Computed values

platinum silver boride (Pt₃AgB) (R-3m) was studied in DFT (r2SCAN), where its ε2^inter(3 eV) equals 11 and its ε2^inter(5 eV) equals 6.2. Within DFT (r2SCAN), EuLuPd2 (P4/mmm) is found to have an ε2^inter(0.5 eV) of 49, an ε2^inter(0.75 eV) of 40, an ε2^inter(1 eV) of 23, an ε2^inter(1.25 eV) of 23, an ε2^inter(1.5 eV) of 19 and an ε2^inter(2 eV) of 13. Within r²SCAN+rVV10, As₂La₄N₂Se (C2/m) is found to have an ε2^inter(3 eV) of 6.8 and an ε2^inter(5 eV) of 7.8. Ti₂Pt₄Cu₃ intermetallic (C2/m) was studied in DFT (r2SCAN), where its ε2^inter(3 eV) equals 23 and its ε2^inter(5 eV) equals 6.8. Within DFT (r2SCAN), polydymite (trinickel tetrasulfide) is found to have an ε2^inter(0.5 eV) of 49, an ε2^inter(0.75 eV) of 26, an ε2^inter(1 eV) of 35, an ε2^inter(1.25 eV) of 30, an ε2^inter(1.5 eV) of 28 and an ε2^inter(2 eV) of 17. HfTi₂Ag intermetallic (P4/mmm) was studied in DFT (r2SCAN), where its ε2^inter(3 eV) equals 12 and its ε2^inter(5 eV) equals 6.1. Within DFT (r2SCAN), ZrCu6Al6 (Immm) is found to have an ε2^inter(0.5 eV) of 65, an ε2^inter(0.75 eV) of 40, an ε2^inter(1 eV) of 28, an ε2^inter(1.25 eV) of 26, an ε2^inter(1.5 eV) of 27 and an ε2^inter(2 eV) of 20. ZrTa5 (Cmmm) was studied in DFT (r2SCAN), where its ε2^inter(3 eV) equals 13 and its ε2^inter(5 eV) equals 16. ThSe (Fm-3m) was studied in r²SCAN+rVV10, where its ε2^inter(3 eV) equals 5.7 and its ε2^inter(5 eV) equals 5.4. BaCaPd₄ intermetallic (F-43m) was studied in DFT (r2SCAN), where its ε2^inter(0.5 eV) equals 27, its ε2^inter(0.75 eV) equals 22, its ε2^inter(1 eV) equals 24, its ε2^inter(1.25 eV) equals 23, its ε2^inter(1.5 eV) equals 31 and its ε2^inter(2 eV) equals 27. Within DFT (r2SCAN), ZrTaNbIr intermetallic (F-43m) is found to have an ε2^inter(3 eV) of 19 and an ε2^inter(5 eV) of 13. Ti₅Rh₆Cu intermetallic (Immm) was studied in DFT (r2SCAN), where its ε2^inter(0.5 eV) equals 50, its ε2^inter(0.75 eV) equals 33, its ε2^inter(1 eV) equals 31, its ε2^inter(1.25 eV) equals 31, its ε2^inter(1.5 eV) equals 28 and its ε2^inter(2 eV) equals 22. Within DFT (r2SCAN), Ge₃La₂PPd₄ (P-4m2) is found to have an ε2^inter(0.5 eV) of 66, an ε2^inter(0.75 eV) of 39, an ε2^inter(1 eV) of 27, an ε2^inter(1.25 eV) of 19, an ε2^inter(1.5 eV) of 17 and an ε2^inter(2 eV) of 14. Within DFT (r2SCAN), YRh2Pt (R-3m) is found to have an ε2^inter(0.5 eV) of 82, an ε2^inter(0.75 eV) of 87, an ε2^inter(1 eV) of 70, an ε2^inter(1.25 eV) of 55, an ε2^inter(1.5 eV) of 36 and an ε2^inter(2 eV) of 26. HfRh2Al5 (I4/mmm) was studied in DFT (r2SCAN), where its ε2^inter(0.5 eV) equals 32, its ε2^inter(0.75 eV) equals 19, its ε2^inter(1 eV) equals 24, its ε2^inter(1.25 eV) equals 29, its ε2^inter(1.5 eV) equals 29 and its ε2^inter(2 eV) equals 22. silver platinum telluride (AgPtTe₄) (P2/m) was studied in r²SCAN+rVV10, where its ε2^inter(3 eV) equals 9.2 and its ε2^inter(5 eV) equals 5.1. Hf₃Zn₂Ga₂ intermetallic (Immm) was studied in DFT (r2SCAN), where its ε2^inter(3 eV) equals 12 and its ε2^inter(5 eV) equals 15. Within DFT (r2SCAN), Y₂PdPt₉ intermetallic (P4/mmm) is found to have an ε2^inter(0.5 eV) of 93, an ε2^inter(0.75 eV) of 60, an ε2^inter(1 eV) of 42, an ε2^inter(1.25 eV) of 39, an ε2^inter(1.5 eV) of 29 and an ε2^inter(2 eV) of 21. BLa₂Pd₆Si (R-3m) was studied in DFT (r2SCAN), where its ε2^inter(0.5 eV) equals 44, its ε2^inter(0.75 eV) equals 37, its ε2^inter(1 eV) equals 36, its ε2^inter(1.25 eV) equals 23, its ε2^inter(1.5 eV) equals 19 and its ε2^inter(2 eV) equals 16. Within r²SCAN+rVV10, barium copper gold nitride (Ba₂CuAuN) (P4/mmm) is found to have an ε2^inter(3 eV) of 5.4 and an ε2^inter(5 eV) of 5.4. Within DFT (r2SCAN), Mg₂Rh₃Sn intermetallic (Cmmm) is found to have an ε2^inter(3 eV) of 9.6 and an ε2^inter(5 eV) of 8.1. Within DFT (r2SCAN), Ca4RhP (P4/mmm) is found to have an ε2^inter(0.5 eV) of 4.6, an ε2^inter(0.75 eV) of 4.0, an ε2^inter(1 eV) of 2.8, an ε2^inter(1.25 eV) of 1.8, an ε2^inter(1.5 eV) of 2.5 and an ε2^inter(2 eV) of 10. Within DFT (r2SCAN), B₄C₄Nb₇ (Immm) is found to have an ε2^inter(0.5 eV) of 44, an ε2^inter(0.75 eV) of 33, an ε2^inter(1 eV) of 30, an ε2^inter(1.25 eV) of 27, an ε2^inter(1.5 eV) of 26 and an ε2^inter(2 eV) of 33. magnesium zinc antimonide (Mg₆ZnSb) (Amm2) was studied in DFT (r2SCAN), where its ε2^inter(0.5 eV) equals 97, its ε2^inter(0.75 eV) equals 82, its ε2^inter(1 eV) equals 93, its ε2^inter(1.25 eV) equals 64, its ε2^inter(1.5 eV) equals 46 and its ε2^inter(2 eV) equals 32. Within DFT (r2SCAN), Sc₃NiIr intermetallic (Pmmn) is found to have an ε2^inter(3 eV) of 13 and an ε2^inter(5 eV) of 8.9. Within DFT (r2SCAN), Pt₇Sn₃ intermetallic (C2/m) is found to have an ε2^inter(3 eV) of 17 and an ε2^inter(5 eV) of 8.5. dysprosium copper silicide (Dy₃Cu₄Si₄) (Immm) was studied in DFT (r2SCAN), where its ε2^inter(3 eV) equals 17 and its ε2^inter(5 eV) equals 10. Within DFT (r2SCAN), Ba₂MgSn intermetallic (Fm-3m) is found to have an ε2^inter(0.5 eV) of 47, an ε2^inter(0.75 eV) of 21, an ε2^inter(1 eV) of 15, an ε2^inter(1.25 eV) of 28, an ε2^inter(1.5 eV) of 15 and an ε2^inter(2 eV) of 23. Within r²SCAN+rVV10, cesium palladium thorium telluride (Cs₂Pd₂ThTe₄) (C2/m) is found to have an ε2^inter(3 eV) of 6.0 and an ε2^inter(5 eV) of 6.2. Within r²SCAN+rVV10, cesium tin iodide (Cs₃Sn₂I₉) (P-3m1) is found to have an ε2^inter(3 eV) of 1.6 and an ε2^inter(5 eV) of 3.5. ClLa₄P₃ (Cmmm) was studied in r²SCAN+rVV10, where its ε2^inter(0.5 eV) equals 19, its ε2^inter(0.75 eV) equals 8.7, its ε2^inter(1 eV) equals 3.1, its ε2^inter(1.25 eV) equals 1.4, its ε2^inter(1.5 eV) equals 1.3 and its ε2^inter(2 eV) equals 3.1. Sc₃NiRh intermetallic (P2₁/m) was studied in DFT (r2SCAN), where its ε2^inter(0.5 eV) equals 79, its ε2^inter(0.75 eV) equals 48, its ε2^inter(1 eV) equals 33, its ε2^inter(1.25 eV) equals 28, its ε2^inter(1.5 eV) equals 23 and its ε2^inter(2 eV) equals 18.